Calculated properties

Crystal	Space group	Theory	Result
rhombohedral Ca1 Hf2 Zn9	R-3m	r²SCAN	log moment slope with log volume 0.48; hydrostatic bulk modulus 96.5 GPa
TiAuGa	P63/mmc	r²SCAN	log moment slope with log volume 2.77; hydrostatic bulk modulus 128 GPa
tetragonal As2 Ba1 Cr1 Pd1	I-4m2	r²SCAN	log moment slope with log volume 0.68; hydrostatic bulk modulus 60.7 GPa
tetragonal Mn1 Si2 Ti1 Y2	P-4m2	r²SCAN	log moment slope with log volume 0.82; hydrostatic bulk modulus 87.3 GPa
MnZrSe4	C2/m	r2SCAN+rVV10	log moment slope with log volume 0.20; hydrostatic bulk modulus 27.2 GPa
orthorhombic B2 Fe1 Mn1	Pmc21	r²SCAN	log moment slope with log volume 1.89; hydrostatic bulk modulus 192 GPa
tetragonal Fe1 Mg1 Pt6	P4/mmm	r²SCAN	log moment slope with log volume 0.78; hydrostatic bulk modulus 225 GPa
orthorhombic Bi2 Ni1 O8 Sb1	Cmmm	r2SCAN+U	log moment slope with log volume 0.01; hydrostatic bulk modulus 161 GPa
tetragonal Mg1 Sc2 Sn1	P4/mmm	r²SCAN	log moment slope with log volume 0.62; hydrostatic bulk modulus 66.2 GPa
Ni2FeTi3(PO4)6	R3	r2SCAN+U	log moment slope with log volume 0.05; hydrostatic bulk modulus 138 GPa
cubic In1 Ir1 Mg1 Ni1	F-43m	r²SCAN	log moment slope with log volume 4.38; hydrostatic bulk modulus 143 GPa
MnNi12Si3	P4/mmm	r²SCAN	log moment slope with log volume 0.90; hydrostatic bulk modulus 223 GPa
rhombohedral Al1 Co8 Sc3	R3m	r²SCAN	log moment slope with log volume 1.24; hydrostatic bulk modulus 138 GPa
orthorhombic Co2 Pt7	Fmmm	r²SCAN	log moment slope with log volume -0.54; hydrostatic bulk modulus 237 GPa
tetragonal Fe2 Ge2 Mn2 Ta1 V1	P-4m2	r²SCAN	log moment slope with log volume 1.50; hydrostatic bulk modulus 117 GPa
monoclinic Sb1 Sc8 Te3	Pm	r²SCAN	log moment slope with log volume 2.25; hydrostatic bulk modulus 72.7 GPa
orthorhombic In3 Ti1 Zr2	Cmmm	r²SCAN	log moment slope with log volume 1.83; hydrostatic bulk modulus 97.2 GPa
PtIrO4	P2/m	r²SCAN	log moment slope with log volume 1.50; hydrostatic bulk modulus 239 GPa
Ni5Au3	Cmmm	r²SCAN	log moment slope with log volume 1.86; hydrostatic bulk modulus 183 GPa
monoclinic Ga1 Ir1 Ni1	C2/m	r²SCAN	log moment slope with log volume 1.83; hydrostatic bulk modulus 227 GPa
orthorhombic Al5 Co6 Fe1	Cmmm	r²SCAN	log moment slope with log volume 1.44; hydrostatic bulk modulus 180 GPa
tetragonal Fe1 Mg2 Rh4 Ti1	P4/mmm	r²SCAN	log moment slope with log volume 0.57; hydrostatic bulk modulus 175 GPa
Zr5Fe4Au	P4/mmm	r²SCAN	log moment slope with log volume 3.00
MnNi4Ga3	R-3m	r²SCAN	log moment slope with log volume 0.49; hydrostatic bulk modulus 169 GPa